Simulation summary

crystal, symmetry, measured, theory, remark, result
AlB2-type MgB2, P6/mmm, "density = 2.63 g/cm³ (hexagonal, theoretical density), cohesive energy = 323.3 kcal/mol (derived from formation enthalpy at 298 K)", r2SCAN, -, mass per unit volume 2.66 g/cm³; signed distance to the hull of all other phases (positive above) -29 meV/atom; energy of cohesion 4.88 eV per atom; N(EF) 0.22 per eV per atom
CsPbF3, Amm2, CsPbF3 (Pm-3m): density = 6 g/cm³, r²SCAN+rVV10, -, mass per unit volume 6.06 g/cm³; signed distance to the hull of all other phases (positive above) 16 meV/atom; energy of cohesion 4.04 eV per atom
SrNiO₂ (strontium nickel oxide), Pmmn, -, r²SCAN+U, -, mass per unit volume 5.63 g/cm³; signed distance to the hull of all other phases (positive above) 58 meV/atom
YSc4Ru5, P4/mmm, -, r2SCAN, -, mass per unit volume 7.577 g/cm³; mean distance to the closest neighbouring atom 2.791 Å; a-axis length 3.236 Å; unit-cell edge length c 16.20 Å; mean first-shell distance at the Ru site 2.950 Å
amorphous Ta₁₃Si₁₁.₇Sc₇.₈O₆₇.₅, -, -, a learned potential, -, ρ_mass 4.761 g/cm³; atomic number density ρ0 69.781 atoms/nm³; ⟨CN_cation⟩ 5.025
SiB₄As₃, P-43m, -, r2SCAN, -, mass per unit volume 4.57 g/cm³; signed distance to the hull of all other phases (positive above) 182 meV/atom; energy of cohesion 4.74 eV per atom; N(EF) 0.20 per eV per atom
amorphous FeNbGeB (atomic ratio Fe:Nb:Ge:B = 69:7:6:18), -, -, r2SCAN, a learned potential made the glass, dens. 7.53 g/cm³
Hf-Ni-Ga compound Hf₂Ni₃Ga₅, Cmc2₁, -, r2SCAN, -, mass per unit volume 9.95 g/cm³; signed distance to the hull of all other phases (positive above) 27 meV/atom; energy of cohesion 4.61 eV per atom; N(EF) 0.35 per eV per atom
amorphous Ta₂₂.₉Y₃.₉Hf₃.₃O₆₉.₈, -, -, r²SCAN+rVV10, a learned potential made the glass, mass density ρm 7.561 g/cm³; E-modulus 91.634 GPa; ⟨CN_cation⟩ 5.896; average bond distance 2.036 Å; energy of formation -3.195 eV per atom
Ti₂InN MAX phase, -, "density = 6.54 g/cm³ (hexagonal, X-ray density)", r²SCAN+rVV10, -, mass per unit volume 6.58 g/cm³; signed distance to the hull of all other phases (positive above) -54 meV/atom; energy of cohesion 5.58 eV per atom; N(EF) 0.53 per eV per atom
Zr₂Ni₂As₃ (zirconium nickel arsenide), C2/m, -, r2SCAN, -, mass per unit volume 7.45 g/cm³; signed distance to the hull of all other phases (positive above) 37 meV/atom; energy of cohesion 5.07 eV per atom; N(EF) 0.45 per eV per atom
Ni3As2Se, P63/mmc, -, r2SCAN, -, mass per unit volume 7.74 g/cm³; signed distance to the hull of all other phases (positive above) 47 meV/atom; energy of cohesion 3.98 eV per atom; N(EF) 0.68 per eV per atom
Ba-Ti-Al compound BaTi₅Al₃, P4/nmm, -, r2SCAN, -, mass per unit volume 3.92 g/cm³; signed distance to the hull of all other phases (positive above) 144 meV/atom; energy of cohesion 4.21 eV per atom; N(EF) 0.66 per eV per atom
FeCoB₂ (iron cobalt boride), Pmc2₁, -, PBEsol, -, mass per unit volume 7.439 g/cm³; mean distance to the closest neighbouring atom 1.950 Å; a-axis length 3.006 Å; unit-cell parameter b 3.905 Å; unit-cell edge length c 5.188 Å; mean Fe-site bond distance (CN = 7) 2.106 Å
Ba₂Ti₃Nb₄O₁₈ (barium titanium niobium oxide), P2₁/c, -, r2SCAN, -, mass per unit volume 5.20 g/cm³; signed distance to the hull of all other phases (positive above) -3 meV/atom; energy of cohesion 6.71 eV per atom
amorphous Sn43Ga39In18 oxide, -, -, r²SCAN+rVV10, a learned potential made the glass, mass density ρm 6.254 g/cm³; E-modulus 128.182 GPa; ⟨CN_cation⟩ 5.442; average bond distance 2.031 Å; energy of formation -1.849 eV per atom
YMoN₃ (yttrium molybdenum nitride), C2/c, -, r2SCAN, -, mass per unit volume 5.06 g/cm³; signed distance to the hull of all other phases (positive above) -63 meV/atom; energy of cohesion 5.93 eV per atom
Ti-Mo-Co compound Ti₄MoCo, Cmmm, -, r2SCAN, -, mass per unit volume 6.14 g/cm³; signed distance to the hull of all other phases (positive above) 60 meV/atom; energy of cohesion 4.97 eV per atom; N(EF) 0.59 per eV per atom
SrMgZnN₂ (strontium magnesium zinc nitride), P3m1, -, r2SCAN, -, mass per unit volume 4.93 g/cm³; signed distance to the hull of all other phases (positive above) 22 meV/atom; energy of cohesion 3.59 eV per atom
Cs-Pb-Bi compound CsPb₃Bi, I4mm, -, r2SCAN, -, mass per unit volume 7.99 g/cm³; signed distance to the hull of all other phases (positive above) 7 meV/atom; energy of cohesion 2.53 eV per atom; N(EF) 0.40 per eV per atom
Sr₃V₂WO₉ (strontium vanadium tungsten oxide), P4/mmm, -, r2SCAN, -, mass per unit volume 6.44 g/cm³; signed distance to the hull of all other phases (positive above) 26 meV/atom; energy of cohesion 6.15 eV per atom; N(EF) 0.32 per eV per atom
Fe₂NbSb (iron niobium antimonide), Fm-3m, -, r²SCAN+rVV10, -, mass per unit volume 9.32 g/cm³; signed distance to the hull of all other phases (positive above) 248 meV/atom; energy of cohesion 4.81 eV per atom; N(EF) 0.49 per eV per atom
Bi₂IrO₅ (bismuth iridium oxide), Pc, -, r²SCAN+rVV10, -, mass per unit volume 10.39 g/cm³; signed distance to the hull of all other phases (positive above) 91 meV/atom; energy of cohesion 4.50 eV per atom
Ti₂FeRh₂CuAl₂, P-4m2, -, r2SCAN, -, mass per unit volume 7.26 g/cm³